Computed values

Compound	Space group	Case	Method	Mean nearest-neighbour distance [angstrom]	Distance between the top and bottom atomic planes of the slab [angstrom]	Shortest interatomic distance d_min [angstrom]
MgLiP (101̄0) surface	P6̄2m	17.0 Å film	GGA-PBE	2.540	15.43	2.433